{"compound": "Al₂Fe", "space_group": "Fddd", "method": "r²SCAN", "net magnetic moment μ [μB per atom]": 0.00}